{"formula": "YSO", "sg": "Cm", "xc": "DFT (PBEsol)", "remark": "without LO-TO splitting", "highest phonon wavenumber at q = 0 (without LO–TO splitting) [cm^-1]": 647}
{"formula": "Ba₃AlHO₄", "sg": "Pnma", "case": "for T = 300 K", "xc": "r2SCAN meta-GGA", "3rd-order/2nd-order force ratio in percent for thermal displacements with classical statistics": 17, "four-phonon scattering as a percentage of all scattering of heat-carrying phonons": 8, "off-diagonal contribution to lattice thermal conductivity in percent": 17}